DFT results

We ran DFT-PBE on cubic gallium(III) nitride and found that its unit-cell volume (Z = 4) is 94.08 Å³.
When Rb2K2BeAs2 in R-3m is calculated with DFT-r2SCAN, the unit cell volume (hexagonal axes) is 768.9 Å³ and the number of atoms in the cell is 21.
When beta-Ti3Au in No. 223 is calculated with HISS, the volume of the conventional unit cell (Z = 2) is 129.8 Å³.
When ZrAuCl6 in No. 2 is calculated with r2SCAN+D3(BJ), the cell volume V (Z = 1) is 201.0 Å³.